With r²SCAN+rVV10, we obtain for C$_{9}$H$_{18}$AgClN$_{6}$S$_{3}$ (R3c, rhombohedral) a formation energy of -0.18 eV/atom.
With r²SCAN+rVV10 with HSE06 band edges, we obtain for a Mn atom occupying an As lattice site in As$_{2}$TeSe$_{2}$ (C2/m, monoclinic) (site 4i at 0.3 0 0.86) (remark: The perfect crystal gains by a distortion that a defect or a carrier set off in another calculation, so it is probably unstable at 0 K, and these numbers are for the undistorted form) an emission linewidth at 300 K for electron capture by the 0 charge state of 0.28 eV.
With rev-vdW-DF2, we obtain for hafnium manganese telluride (HfMnTe$_{4}$) (P-3m1, trigonal) a formation energy of -0.49 eV/atom.
With DFT (r2SCAN), we obtain for HfPd$_{6}$Zn intermetallic (P4/mmm, tetragonal) a DOS at the Fermi level (SOC included) of 0.62 per eV per atom.
Calculations on magnesium vanadium iodide (MgVI$_{4}$) (P2/m, monoclinic) with GW (G₀W₀@r²SCAN) yield a calculated energy gap of 2.99 eV.
With hybrid DFT (HSE06), we obtain for Ta on Mg's site in corundum-type Mg4Ta2O9 (P-3c1) (site 4d at 1/3 2/3 0.31) a zero-phonon energy for hole capture at a centre of charge +2 of 4.11 eV, a relaxation energy for hole capture in charge state +2 of 1.24 eV, an average phonon energy for hole capture in charge state +2 of 71 meV, a lower bound on the HR factor for hole capture at charge +2 of 17.4, a classical barrier height E$_{b}$ for nonradiative h⁺ capture at q = +2 of 1.66 eV and an emission maximum assuming radiative hole capture by a center of charge +2 of 2.87 eV.
With DFT (r2SCAN), we obtain for quadruple perovskite Mn$_{4}$Cu$_{3}$GdO$_{12}$ an average gadolinium spin moment with its induced spin polarisation included of 6.96 μB and an average manganese spin moment with its induced spin polarisation included of 2.48 μB.
Calculations on bismuth tin selenide (Bi$_{2}$Sn$_{2}$Se$_{5}$) (P-3m1, trigonal) with r²SCAN+rVV10 yield a bismuth electric field gradient (V$_{zz}$) of -1.16 ×10²¹ V/m², a quadrupole asymmetry parameter for bismuth of 0.00, a magnitude of the Bi quadrupole coupling constant of 11.9 MHz, a highest-frequency Bi NQR line of 1.98 MHz, a tin electric field gradient (V$_{zz}$) of -0.098 ×10²¹ V/m² and a quadrupole asymmetry parameter for tin of 0.00.
Calculations on CoZnSi$_{2}$O$_{6}$ (C2/c, monoclinic) with r²SCAN+U yield a distance to the convex hull of 12 meV/atom and a calculated density of 4.16 g/cc.
Calculations on Cl2I4K2Ti (C2/m) with r²SCAN+rVV10 yield an electron effective mass for density of states calculations of 3.4 mₑ, a conduction band effective density of states N$_{c}$ at 300 K of 1.6e+20 cm^-3, a splitting between the lowest and second-lowest conduction bands of 0.17 eV, an effective mass of holes of 0.86 mₑ, a valence band DOS mass of 1.3 mₑ and an effective density of states at the valence band edge at 300 K of 3.9e+19 cm^-3.
Calculations on GdGePO (R-3m, rhombohedral) with r²SCAN+rVV10 yield a NN Gd–O separation of 2.26 Å and a NN Ge–P separation of 2.49 Å.
With DFT (r2SCAN), we obtain for V$_{6}$FeIr intermetallic (Pm-3, cubic) a magnitude of the spin contribution to the iron magnetic moment in the presence of SOC of 1.97 μB.
With r²SCAN+rVV10, we obtain for copper gold indium selenide (CuAuIn$_{2}$Se$_{4}$) (I-42m, tetragonal) (remark: has imaginary modes; without LO-TO splitting) an ω$_{max}$(Γ) of 216 1/cm.
With DFT (r2SCAN), we obtain for Cu3Te4 (C2/m) a product of resistivity and electron mean free path along the least favourable axis of 13.5 ×10⁻¹⁶ Ω m².
Calculations on the (110) facet of PrRhIn$_{4}$ intermetallic (Cmcm, orthorhombic) with r²SCAN+rVV10 yield a surface energy γ of 1.26 J/m^2.
Calculations on Co$_{4}$Cu$_{3}$Ag$_{3}$Al$_{4}$ intermetallic (P-1, triclinic) with MACE-MPA-0 (machine-learned potential) yield a Debye temperature from elastic constants of 349.2 K.
Calculations on zinc scandium gallium oxide (Zn$_{3}$ScGaO$_{6}$) (R3m, rhombohedral) with DFT (r2SCAN) yield a highest directional κ$_{L}$ at 300 K (r2SCAN) of 23.81 W m-1 K-1.
With r²SCAN with spin–orbit coupling, we obtain for electron transport in rubidium scandium telluride (RbSc$_{5}$Te$_{8}$) (C2/m, monoclinic) (remark: The undoped crystal's own electrons and holes change the coefficient by 10 μV/K or more up to 10¹⁹ per cm³ at 600 K and up to 10²⁰ at 900 K, and the second set's often at heavier doping and lower temperature too. Those values, of which some even have their sign reversed, hang on the gap, and on giving electrons and holes the same relaxation time. r2SCAN usually makes a gap too narrow. HSE06 gives these bands a gap of 0.71 eV) a Seebeck coefficient at 600 K and a carrier concentration of 1e+18 cm⁻³ of 31 μV K⁻¹, a Seebeck coefficient at 600 K and a carrier concentration of 1e+19 cm⁻³ of -378 μV K⁻¹, a Seebeck coefficient at 600 K and a carrier concentration of 1e+20 cm⁻³ of -262 μV K⁻¹ and a Seebeck coefficient at 600 K and a carrier concentration of 1e+21 cm⁻³ of -88 μV K⁻¹.
With DFT (r2SCAN), we obtain for the Zn$_{4}$Ca$_{2}$SrON$_{4}$ (0001) surface (R3m, rhombohedral) a surface energy γ of 0.97 J/m^2.
Calculations on the (11-21) facet of Pd$_{2}$Si (dipalladium silicide) (P-62m, hexagonal) with DFT (r2SCAN) (remark: on the first side of (11−21), O next to Si, H to Pd) yield a r2SCAN activation energy for dissociation of adsorbed H$_{2}$O of 0.59 eV, an energy barrier for dissociating gaseous H$_{2}$O on the surface (r²SCAN) of 0.20 eV, a r²SCAN co-adsorption energy of adjacent H$_{2}$O fragments of -1.07 eV and a TS energy for H$_{2}$O bond scission calculated with the r2SCAN meta-GGA of 0.201 eV.
With r²SCAN+rVV10, we obtain for HfCs$_{2}$Cl$_{2}$F$_{4}$ (C2/m, monoclinic) a distance to the convex hull of 57 meV/atom, an atomisation energy per atom of 4.88 eV/atom, a calculated density of 4.60 g/cc and a formation energy with SOC of -3.278 eV/atom.
Calculations on tantalum oxynitride (11-1) [P2$_{1}$/c] on rubidium chloride (100) [Fm-3m] with r²SCAN+rVV10 yield a work of separation per unit area of 0.41 J/m^2, a shortest film–substrate distance of 2.74 Å and an interfacial dipole energy of 1.48 eV.
Calculations on calcium yttrium titanium oxide (CaY$_{3}$Ti$_{4}$O$_{12}$) (P1, triclinic) with r²SCAN+U yield a bulk modulus K of 182 GPa.
With DFT (r2SCAN), we obtain for Pt$_{3}$Zn$_{8}$ intermetallic (C2/m, monoclinic) an optical absorption per unit volume of a small spherical particle in water between 400 and 700 nm of 16 μm²/μm³ and an optical absorption per unit volume of a small spherical particle in water between 700 and 1350 nm of 4.5 μm²/μm³.